CaAlNbIr2 in I-4m2, No. 119 by DFT-PBEsol -> unit-cell volume (10 atoms) 189.4 Å³, volume per atom 18.94 Å³
ordered Hf0.5Zr0.5O2 in Pban, No. 50 by MACE-MPA-0 (machine-learned potential) -> volume of the unit cell 138.5 Å³, number of atoms in the cell 12, volume per atom 11.54 Å³
Li3TaSSe3 in R3m, No. 160 by DFT-r2SCAN -> unit-cell volume (hexagonal axes, 24 atoms) 720.3 Å³, volume per atom 30.01 Å³
ordered AgAl0.25In0.75 in P-6m2, No. 187 by DFT-PBE -> volume of the unit cell 163.2 Å³, number of atoms in the cell 8
Pd9Ni2Se in P4/mmm, No. 123 by DFT-PBEsol -> volume of the unit cell (Z = 1) 170.3 Å³
Cu6S5Se in R3m by DFT-r2SCAN -> cell volume (hexagonal axes, Z = 3) 637.7 Å³, volume per atom 17.71 Å³
TiNiPt3 in Cm, No. 8 by DFT-r2SCAN -> conventional cell volume (Z = 2) 143.5 Å³
BaSrTiSnO6 in Pmm2 by rigid-ion Morse (force field) (remark: doubtful) -> volume of the unit cell (10 atoms) 130.8 Å³, volume per atom 13.08 Å³
FeNbSe3 in P2_1/m, No. 11 by r²SCAN+rVV10 -> unit cell volume (10 atoms) 219.8 Å³
Cu2HgSiTeS3 in Cm, No. 8 by r²SCAN+rVV10 -> cell volume (Z = 2) 335.4 Å³
Na2AuAs in Cmcm, No. 63 by PET-OMAD-S (machine-learned potential) -> cell volume V 355.0 Å³, number of formula units Z 4
BaSrPbF6 in Imm2, No. 44 by PET-OMat-S (machine-learned potential) -> unit-cell volume (18 atoms) 332.0 Å³
ZrTi2Nb6 in C2/m, No. 12 by DFT-PBEsol -> cell volume 318.9 Å³, number of atoms in the cell 18, volume per atom 17.72 Å³
PdB in Pnma, No. 62 by PET-OMAD-S (machine-learned potential) -> cell volume (Z = 4) 81.91 Å³, volume per atom 10.24 Å³
CoCu8 in I4/mmm by PET-OMat-S (machine-learned potential) -> conventional cell volume (18 atoms) 210.4 Å³
MgAl2Se4 in R-3m, No. 166 by DFT (LDA) -> unit cell volume (hexagonal axes) 486.6 Å³, number of atoms in the cell 21, volume per atom 23.17 Å³